Calculated properties

DD-RSH-CAM run on monoclinic Bi2(SO4)(TeO3)2 [C2/c], missing oxygen atom (v_O), Wyckoff position 8f (0.08, 0.01, 0.3) (remark: further charges may be stable; From another starting structure this defect rearranged the whole cell, so a lower form exists, its energies are upper limits, and its levels may be wrong) finished: (+2/+1) double donor level above the valence band = 3.18 eV, (+2/+1) double donor level below the conduction band = 2.93 eV, (+1/0) donor level above the valence band = 3.21 eV, (+1/0) donor level below the conduction band = 2.90 eV
hybrid DFT (HSE06) run on tetragonal HoNaRb₂F₆ [No. 87], Ho on the Na site (remark: further charges may be stable; 4f levels left out) finished: (+2/+1) double donor level above the valence band = 7.63 eV, (+2/+1) double donor level below the conduction band = 1.26 eV, (+1/0) donor level above the valence band = 7.96 eV, (+1/0) donor level below the conduction band = 0.93 eV